Computed values

r²SCAN+rVV10 gives the (111̄) facet of Cu₂GaInSe₂Te₂ (C2) (outermost layer Se, subsurface Ga, from the bulk band edges) a surface electron affinity of 4.69 eV.